Calculated properties

When MgHfPd [No. 129] is calculated with HSE06, the conventional cell volume is 111.5 Å³, the number of atoms in the cell is 6 and the volume per atom is 18.59 Å³. When Ni₄SbAs₃ [No. 63] is calculated with r²SCAN, the conventional cell volume is 475.8 Å³ and the number of formula units Z is 4. We ran PET-OMAD-S (machine-learned potential) on Zr₈SeS₃ [No. 44] and found that its conventional cell volume is 481.3 Å³ and its number of formula units Z is 2. We ran rigid-ion Morse (force field) on Ba₃ZrTi₂O₉ [No. 35] (remark: doubtful) and found that its conventional cell volume is 404.0 Å³ and its number of atoms in the cell is 30. When MgZnO2 [P3m1] is calculated with PBE+D3(BJ), the conventional cell volume (4 atoms) is 47.89 Å³. When LiTaFe₂H₆ [No. 225] is calculated with r²SCAN, the conventional cell volume (40 atoms) is 277.6 Å³. We ran r²SCAN on Ta₆ZrRu [No. 139] and found that its conventional cell volume is 283.8 Å³ and its number of atoms in the cell is 16. When TiV₂N₃ [No. 12] is calculated with r²SCAN, the conventional cell volume (24 atoms) is 220.6 Å³ and the volume per atom is 9.190 Å³. When Ru₂AgCu₃ [No. 38] is calculated with LDA, the conventional cell volume is 153.8 Å³ and the number of atoms in the cell is 12. We ran PBEsol on hafnia [No. 29] and found that its conventional cell volume is 130.6 Å³ and its number of formula units Z is 4. When Al₂SnTe [No. 122] is calculated with BEEF-vdW, the conventional cell volume (16 atoms) is 505.5 Å³. We ran AM05+U on CaYPTe [No. 160] and found that its conventional cell volume (hexagonal axes, 12 atoms) is 318.0 Å³ and its volume per atom is 26.50 Å³. When hafnium tetrachloride [No. 15] is calculated with optB88-vdW, the conventional cell volume (20 atoms) is 525.3 Å³ and the volume per atom is 26.26 Å³. We ran r2SCAN+rVV10 on Pt₂SbTe₂ [No. 194] and found that its conventional cell volume (Z = 2) is 231.9 Å³. When cesium tetrabromomanganate(II) [No. 36] is calculated with r2SCAN+U+rVV10, the conventional cell volume (28 atoms) is 1180 Å³. When half-Heusler ThPtSn is calculated with SevenNet-l3i5 (machine-learned potential), the conventional cell volume is 317.5 Å³ and the number of formula units Z is 4. When MoNi5 [P-62m] is calculated with EAM (force field), the conventional cell volume (Z = 1) is 69.69 Å³. When NbPtSi₂ [No. 123] is calculated with PET-OMat-S (machine-learned potential), the conventional cell volume (Z = 1) is 59.33 Å³ and the volume per atom is 14.83 Å³. We ran vdW-DF3-opt2 on TlKCl2 [R-3m] and found that its conventional cell volume (hexagonal axes) is 375.3 Å³ and its number of formula units Z is 3. We ran vdW-DF-cx on TaMoRh₈ [No. 65] and found that its conventional cell volume (20 atoms) is 284.6 Å³ and its volume per atom is 14.23 Å³. When Co₂GeTe₅ [No. 194] is calculated with r2SCAN+rVV10, the conventional cell volume (Z = 2) is 378.2 Å³. We ran r2SCAN+rVV10 on C6H4BrCu2N5 [Cc] and found that its conventional cell volume is 805.0 Å³, its number of atoms in the cell is 72 and its volume per atom is 11.18 Å³. When Au₂PdCuIn₂ [No. 5] is calculated with PBEsol, the conventional cell volume is 209.1 Å³ and the number of formula units Z is 2. We ran revTPSS on full-Heusler Ru₂VGe and found that its conventional cell volume is 212.0 Å³, its number of atoms in the cell is 16 and its volume per atom is 13.25 Å³.